DFT results

We ran r2SCAN on ScZrO3 (R32) and found that its shear elastic modulus is 59 GPa and its Young's modulus is 161 GPa.
Experimentally, PbHfS3 (orthorhombic, Pnma) has a density of 6.84 g/cm³ (X-ray density). We ran HSE06 on rhombohedral PbHfS3 (R-3, rhombohedral) and found that its a-axis lattice constant is 6.665 angstrom, its lattice parameter c is 19.58 angstrom, its mass per unit volume is 6.372 g cm⁻³, its average nearest-neighbor distance ⟨d_NN⟩ is 2.579 angstrom, its d_min(S–first shell) is 2.513 angstrom and its first-shell S bond distance (max.) is 2.568 angstrom.
When p-type conduction in hexagonal Sr3SbBO3 (P63/mmc, hexagonal) is calculated with HSE06 with spin–orbit coupling, the thermopower S with 1e+18 carriers/cm³ at 900 K is 787 μV/K, the thermopower S with 1e+19 carriers/cm³ at 900 K is 589 μV/K, the thermopower S with 1e+20 carriers/cm³ at 900 K is 393 μV/K and the thermopower S with 1e+21 carriers/cm³ at 900 K is 210 μV/K.
We ran RPA@r2SCAN on r-boron monosulfide and found that its E_f is -0.61 eV atom⁻¹.